β-SrCN₂ | r²SCAN+rVV10 | total magnetic moment per formula unit 0.00 μ_B
BiCu2VO6 (space group P-1) | r2SCAN | total spin moment 0.00 μB/formula unit
hexagonal Re₃Se₂Te₄ (space group #187) | r2SCAN (remark: another spin order may be lower) | total spin moment 2.59 μB per formula unit
monoclinic FeCo₂Ni₃ (space group #12) | PBEsol (remark: another spin order may be lower) | magnetic moment per formula unit 7.66 μB
tetragonal CaAu₄Cd₂ (space group #139) | r2SCAN | magnetic moment 0.00 μB per formula unit
monoclinic Dy₇InI₈Cl₁₆ (space group #3) | optB86b-vdW (remark: 4f moments left out) | total magnetic moment 0.00 μB per formula unit
triclinic LaIn₁₇Al₆O₃₆ (space group #1) | r2SCAN | net magnetic moment 0.00 μB per formula unit
tetragonal CaNi₄Sn₂ (space group #140) | r2SCAN | magnetic moment 0.00 μB/formula unit